Calculated properties

HSE06 + spin-orbit coupling gives hole carriers in BiSc₃S₆ (No. 11) a S (300 K, doping 1e+18 cm⁻³) of 528 μV/K, a S (300 K, doping 1e+19 cm⁻³) of 331 μV/K, a S (300 K, doping 1e+20 cm⁻³) of 147 μV/K and a S (300 K, doping 1e+21 cm⁻³) of 38 μV/K.

HSE06 + spin-orbit coupling gives conduction electrons in ZnInGaTeS₃ (No. 1) a S (300 K, doping 1e+18 cm⁻³) of -303 μV/K, a S (300 K, doping 1e+19 cm⁻³) of -127 μV/K and a S (300 K, doping 1e+20 cm⁻³) of -41 μV/K.